First-principles data

At the r²SCAN+rVV10 level, ZnAs(010) (Pbca) covered by LaRhO3(001) (Pnma) shows a work of separation W_sep of 1.57 J m⁻², a shortest film–substrate distance of 1.81 Å and a potential step due to the interface dipole of 0.20 eV.

According to DFT-r2SCAN, sodium protactinium plutonium sulfide (Na4PaPu3S8) (R-3m, no. 166) has a Pa spin moment magnitude (with SOC) of 0.95 μ_B, a Pu spin moment magnitude (with SOC) of 4.72 μ_B and a net spin moment with SOC of 16.46 μB per formula unit.

According to DFT (LDA), Li4NCl (R-3m) (+1% biaxial strain in the (0001) plane) has an effective mass of electrons of 0.42 m_0.

At the mBEEF level, Al3BP3As (Pmm2, no. 25) (-1.5% (001) biaxial strain) shows a volume of 18 A^3/atom.

At the rev-vdW-DF2 level, IrSe2 (P42/mnm) shows a DOS within ~0.2 eV of E_F of 1.151 states/eV per atom.

According to DFT-r2SCAN, a (103)-oriented surface of scandium selenide (Sc2Se3) (Fddd, no. 70) (terminated by Sc2Se3 over Sc2Se3, from the bulk band edges) has a conduction band minimum below the vacuum level of 4.5 eV.

According to r²SCAN+rVV10, CuSr2O2I2 (I4/mmm, no. 139) has an electron DOS mass m_de of 2.1 m_0, a N_C (300 K) of 7.8e+19 cm^-3, a gap to the next-higher conduction band in the same spin channel of 3.66 eV, an effective mass of holes of 0.67 m_0, a density of states effective mass of holes of 2.3 m_0 and a valence band effective density of states N_v at 300 K of 8.6e+19 cm^-3.

According to DFT-HSE06, tin tungsten oxide (Sn3WO6) (P-1, no. 2) has a calculated smallest direct gap of 1.98 eV, a calculated fundamental gap including spin–orbit effects of 1.78 eV, a ρ of 6.48 g/cm^3 and an energy above the lowest-energy combination of other phases of 124 meV atom⁻¹.

According to r²SCAN+U, VBa2OF6 (Cc, no. 9) has a V–O nearest-neighbor distance of 1.65 Å, a V–F nearest-neighbor distance of 1.90 Å and a Ba–F nearest-neighbor distance of 2.58 Å.

At the r²SCAN+rVV10 level, BaLaAuTe3 (Pnma) shows a barium electric field gradient (V_zz) of -2.98 ×10²¹ V/m², a (V_xx − V_yy)/V_zz at the Ba site of 0.20, a Ba quadrupolar coupling magnitude of 17.0 MHz, a max. NQR freq. (Ba) of 8.57 MHz, a lanthanum electric field gradient (V_zz) of 2.27 ×10²¹ V/m² and a (V_xx − V_yy)/V_zz at the La site of 0.98.

At the DFT-r2SCAN level, the La-Ni-Pt-Al compound LaNiPtAl2 (P4/nmm, no. 129) shows a Bader volume averaged over La sites of 21.2 Å³, a Bader volume averaged over Ni sites of 20.9 Å³, a Bader volume averaged over Pt sites of 34.2 Å³ and a Bader volume averaged over Al sites of 8.4 Å³.

According to DFT-r2SCAN, a (14-50)-oriented surface of Ca-Au compound Ca3Au4 (R-3, no. 148) (terminated by Au over Ca) has a specific surface energy of 0.7 J m⁻².

According to r²SCAN shifted to the HSE06 gap, Li6KSbO6 (R-3m, no. 166) has an index of refraction at 589 nm for light polarized perpendicular to the c-axis of 1.74 and a refractive index at 589 nm for light polarized along c of 1.71.

At the r²SCAN+rVV10 level, NiPS3 (R-3) shows an E_hull of 0.0 meV atom⁻¹, an atomisation energy per atom of 3.96 eV atom⁻¹ and a ρ of 3.33 g/cm^3.

According to PBEsol+DMFT at 600 K with a fixed double counting, Co4Hf3Ge2Si2 (Immm, no. 71) has a DMFT magnetic-ion character of the band-edge states (lesser of the two edge values, 0 if there is no gap or a broad band defines it) of 0.00 % and a mean long-time local moment on cobalt in dynamical mean-field theory of 0.19 μ_B.

According to DFT-r2SCAN, lanthanum vanadium nitride (LaVN3) (P1, no. 1) (remark: signs depend on the cell's orientation) has a second harmonic generation (SHG) coefficient d14 of 14.0 pm/V, a second harmonic generation (SHG) coefficient d12 of 13.2 pm/V, a second harmonic generation (SHG) coefficient d22 of -12.9 pm/V and a second harmonic generation (SHG) coefficient d23 of 5.44 pm/V.

According to DFT-r2SCAN, MgBeHg2Te4 (P3m1) has an E_f of -0.4 eV atom⁻¹.

According to DFT-r2SCAN, rubidium sodium thallium fluoride (Rb2NaTlF6) (Fm-3m, no. 225) has a rubidium electric field gradient (V_zz) of 0.00 ×10²¹ V/m², a sodium electric field gradient (V_zz) of 0.00 ×10²¹ V/m², a thallium electric field gradient (V_zz) of 0.00 ×10²¹ V/m², a fluorine electric field gradient (V_zz) of 8.87 ×10²¹ V/m² and a (V_xx − V_yy)/V_zz at the F site of 0.00.

At the SevenNet-l3i5 (machine-learned potential) level, calcium silver arsenide (CaAgAs) (P-62m, no. 189) shows an isotropic shear modulus μ (Hill approximation) of 27.23 GPa, a VRH-averaged elastic modulus E of 71.17 GPa, a total energy with respect to the P63mc structure of -22.81 meV atom⁻¹, a ν (Hill average) of 0.307, a longitudinal wave velocity of the polycrystalline aggregate of 4.169 km s⁻¹ and a S-wave velocity of the polycrystalline material of 2.200 km s⁻¹.

According to DFT-r2SCAN, Cu2UO10P2 (C2/m, no. 12) has a C11 of 124 GPa, a C12 of 92.9 GPa, a C13 of 58.2 GPa, a C22 of 203 GPa, a C23 of 57.9 GPa and a C33 of 172 GPa.

According to r²SCAN+U, calcium tantalum vanadium oxide (Ca2Ta2VO8) (C2/c, no. 15) has a shear modulus G of 50.3 GPa, a Young's modulus (Y) of 134 GPa, a Poisson ratio of 0.33, a ρ of 6.44 g/cm^3, an inverse volume compressibility of 123 GPa and a universal anisotropy factor A_U of 0.97.

According to r²SCAN+rVV10, lanthanum titanium telluride (LaTiTe3) (C2/m, no. 12) has a Bader volume averaged over La sites of 22.6 Å³, a Bader volume averaged over Ti sites of 12.0 Å³ and a Bader volume averaged over Te sites of 38.4 Å³.

At the r²SCAN+rVV10 level, Fe(110) on KBr(110) (rock salt structure) (remark: this method failed a lab check: a work of adhesion's change between two substrates) shows a work of separation W_sep of 0.610 J m⁻², an effective work of adhesion min(W_sep, 2γ_metal) of 0.613 J m⁻² and a Young contact angle θ_Y of 142 degrees.

According to r²SCAN+rVV10, a (10-11)-oriented surface of cesium niobium chloride (Cs3NbCl8) (P6_3mc, no. 186) (remark: perhaps lowered by a distortion) has a specific surface energy of 0.2 J m⁻².

According to DFT-HSE06, Cs2Ba2AsSb (P4mm) has a calculated E_g of 1.5 eV.

According to DFT-r2SCAN, zinc titanium tungsten oxide (ZnTiWO6) (P-31c, no. 163) has a Ti quadrupolar coupling magnitude of 6.74 MHz, a max. NQR freq. (Ti) of 1.45 MHz, a tungsten electric field gradient (V_zz) of 10.7 ×10²¹ V/m², a (V_xx − V_yy)/V_zz at the W site of 0.00, an oxygen electric field gradient (V_zz) of 3.26 ×10²¹ V/m² and a (V_xx − V_yy)/V_zz at the O site of 0.46.

At the DFT-r2SCAN level, AuYOTe (P4/nmm, no. 129) shows a ΔE(VB1–VB2) of 0.00 eV.

According to r²SCAN+rVV10 shifted to the HSE06 gap, C12H13Cl3N4O (P-1) has a refractive index for 589 nm light polarised at an angle of 57° to the a-axis of 1.62, a principal refractive index at 589 nm (34° from b) of 1.83 and a refractive index for 589 nm light polarised at an angle of 33° to the a-axis of 2.38.

At the DFT-PBEsol level, silver copper fluoride (AgCuF6) (P312, no. 149) (remark: without LO-TO splitting) shows a top zone-centre optical mode of 501 cm^-1.

At the r²SCAN+U+rVV10 level, VHBr4 (C2/c, no. 15) shows a magnetization of 0.14 T.

At the DFT-r2SCAN level, the La-Sc-Ag compound La4ScAg (P4/mmm, no. 123) shows a free-carrier plasma energy without interband screening of 3.24 eV, a smallest principal value of unscreened ħω_p of 2.12 eV, a lowest plasmon energy ħω_pl of 10.62 eV, a plasmonic FOM (−Re ε/Im ε) at 633 nm of 0.44, a percentage of solar radiation absorbed by an opaque slab of 36 % and a VLT (10 nm film) of 24 %.

At the DFT-r2SCAN level, AgSeO4 (C2/c, no. 15) shows a Bader volume averaged over Ag sites of 18.4 Å³, a Bader volume averaged over Se sites of 8.2 Å³ and a Bader volume averaged over O sites of 16.4 Å³.